Computed values

1. lanthanum oxide La3O8 (space group No. 162): PBEsol unit-cell volume 183.3 Å³, number of formula units Z 1